Computed values

## Hf<sub>2</sub>Rh<sub>3</sub>Al (P-3m1)
DFT-r2SCAN results
field gradient Vzz (Al): -0.58 ×10²¹ V/m²
field gradient's asymmetry (Al): 0.00
quadrupole coupling size (Al): 2.04 MHz
highest NQR line (Al): 0.612 MHz

## BiInS<sub>3</sub> (P2<sub>1</sub>/m), lead on the bismuth site, in the growth that favours it most
r²SCAN+rVV10 with HSE06 band edges results
formation energy with Fermi level in mid gap: 0.33 eV

## Ca<sub>3</sub>Cu<sub>2</sub>Mn<sub>2</sub>As<sub>4</sub> (P-3m1), neutral vacant copper site, 33-atom cell
DFT-r2SCAN results
mean outward shift of the defect site's first shell of neighbours: 0.043 Å
largest shift of a host atom: 0.104 Å

## Ni<sub>3</sub>PdSi<sub>4</sub> (P2<sub>1</sub>/m), at 600 K
DFT-r2SCAN results
remark: metallic, and in good metals electrons carry most of the heat; by r2SCAN, their part is 52 W/(m K) at 300 K; the lattice part leaves out scattering by electrons, so may be too high
lattice thermal conductivity (a): 3.3 W/(m K)
lattice thermal conductivity (b): 3.0 W/(m K)
lattice thermal conductivity (c): 3.0 W/(m K)

## BaPtBi<sub>2</sub> (Cmmm)
r²SCAN+rVV10 results
quadrupole coupling size (Bi): 511 MHz
highest NQR line (Bi): 84.4 MHz

## ZrPtNi<sub>4</sub> (F-43m), at 2.5 GPa
DFT-r2SCAN results
remark: without LO-TO splitting
top optical phonon: 385 cm-1

## NbRuAs (F-43m)
r²SCAN shifted to the HSE06 gap results
direct absorption at 589 nm: 0.00 per μm
efficiency of an ideal solar cell 0.5 μm thick by direct absorption: 4.3 %

## PtSTe (F-43m)
DFT-PBEsol results
shear modulus (Hill average): 22.17 GPa
Young's modulus (Hill average): 57.35 GPa
elastic constant C11: 66.33 GPa
elastic constant C12: 36.29 GPa
elastic constant C44: 28.77 GPa

## Ca<sub>2</sub>NH (calcium nitride hydride) (R-3m), (11-20) slab, 7.1 Å film
DFT-r2SCAN results
surface ionization energy: 2.9 eV

## PdAu<sub>2</sub>O<sub>4</sub> (P4/ncc), at 300 K
DFT-r2SCAN results
remark: metallic, and in good metals electrons carry most of the heat; the lattice part leaves out scattering by electrons, so may be too high
lattice thermal conductivity: 16 W/(m K)
isotopically pure lattice thermal conductivity: 16 W/(m K)
lattice thermal conductivity in 100 nm grains: 9.5 W/(m K)
lattice thermal diffusivity: 6.4 mm²/s
isochoric heat capacity: 2.50 MJ/(m³ K)
heat capacity weighted anharmonic linewidth percent of frequency: 0.68

## Te<sub>2</sub>S<sub>5</sub> (P2/c)
r²SCAN+rVV10 results
energy of formation: 0.0 eV/atom

## amorphous In64Sn29Ga7 oxide
r²SCAN with HSE06's shift results
remark: a learned potential made the glass
refractive index at 633 nm: 2.112

## amorphous InGaZnO4, Au on In's site
DFT-HSE06 results
remark: this method missed its lab check; a learned potential made the glass
standard deviation over sites of the vertical level above valence band (charge +1 to 0): 0.41 eV
standard deviation over sites of the vertical level above valence band (charge -1 to 0): 0.36 eV
standard deviation over sites of the vertical level above valence band (charge -2 to -1): 0.09 eV

## niningerite (magnesium sulfide), temperature: 300
DFT-HSE06 results
lattice thermal conductivity in its best direction at 300 K by the Boltzmann equation in HSE06: 15.73 W/(m K)
mean lattice thermal conductivity with one isotope of each element at 300 K by the Boltzmann equation in HSE06: 16.45 W/(m K)
share of the heat-carrying phonons' scattering that is by four-phonon collisions at 300 K by the Boltzmann equation in HSE06: 20.9 %
free path beyond which half of the heat is carried at 300 K by the Boltzmann equation in HSE06: 16.9 nm
lattice thermal conductivity along a at 300 K by the Boltzmann equation in HSE06: 15.73 W/(m K)
lattice thermal conductivity along b at 300 K by the Boltzmann equation in HSE06: 15.73 W/(m K)

## Ni<sub>2</sub>GaO<sub>4</sub> (Fd-3m)
DFT-r2SCAN results
volume: 10 Å³/atom

## melt-quenched amorphous HfSiO<sub>4</sub>, molybdenum on the silicon site, mean over sites, Fermi level at the valence band's top, against bcc Mo and Si
DFT-r2SCAN results
remark: the same calculation in HSE06 failed its lab check; a learned potential made the glass
formation energy (charge +2): 0.37 eV
formation energy (charge +1): 1.84 eV
formation energy (charge 0): 4.26 eV
formation energy (charge -1): 7.61 eV

## Mn3Ga2Al2 (C2/m)
DFT-r2SCAN results
bulk modulus: 99 GPa

## LaRh<sub>2</sub>Cu<sub>2</sub>B (Cmm2)
DFT-r2SCAN results
computed band gap: 0.0 eV

## Zr<sub>2</sub>Ge (I4/mcm)
DFT-PBEsol results
energy of formation: -0.8 eV/atom

## Sc<sub>2</sub>AlN<sub>3</sub> (C2/m)
DD-r²SCANH results
computed band gap: 1.6 eV

## Y<sub>3</sub>Pd<sub>3</sub>Al<sub>8</sub> (C2/m)
DFT-r2SCAN results
bulk modulus: 103 GPa

## Mn<sub>2</sub>N (dimanganese nitride) (P6<sub>3</sub>/mmc), at 6 GPa
DFT-r2SCAN results
density of states within about 0.2 eV of the Fermi level: 0.803 states/eV per atom

## MnRuP (Amm2)
DFT-r2SCAN results
energy above hull: 261 meV/atom
cohesive energy: 4.72 eV/atom
density: 8.12 g/cm³

## Ta<sub>2</sub>CuZn<sub>3</sub> (P6<sub>3</sub>/mmc)
DFT-r2SCAN results
states at Fermi level with spin-orbit coupling: 0.83 per eV per atom
cohesive energy with spin-orbit coupling: 3.99 eV/atom

## Ca4Mg3In2 (P-3m1)
DFT-r2SCAN results
mean Bader charge (Ca): 1.27 e
mean Bader charge (Mg): -0.12 e
mean Bader charge (In): -2.36 e

## CdIn4P4Se (R3m), In vacancy, site 3a at 0 0 0.59, in the growth that favours it most
r²SCAN+rVV10 with HSE06 band edges results
formation energy with Fermi level in mid gap: 3.00 eV

## Li2BeSiO4 (Pc)
DFT-r2SCAN results
mean electron mass: 0.58 m_e

## Ti2TaV2B6 (Cmmm)
DFT-r2SCAN results
nearest neighbours (B–B): 1.78 Å
nearest neighbours (V–B): 2.29 Å
nearest neighbours (Ti–B): 2.30 Å
nearest neighbours (Ta–B): 2.38 Å

## Fe5Ni4Si3 (Imm2)
DFT-PBEsol results
density of states within about 0.4 eV of the Fermi level: 0.872 states/eV per atom
spin polarisation near the Fermi level: -44.99 %
largest spin moment on one atom: 2.581 μB

## PbSnZnSe<sub>3</sub> (Imm2)
DFT-r2SCAN results
density of states within about 0.2 eV of the Fermi level: 0.054 states/eV per atom

## Tl<sub>2</sub>SnPbTe<sub>3</sub> (Cm)
DFT (LDA) results
energy of formation: -0.2 eV/atom

## Hf2MoRu (P4/mmm)
vdW-DF2 results
lowest optical phonon at the zone centre (negative if imaginary): 94.81 cm⁻¹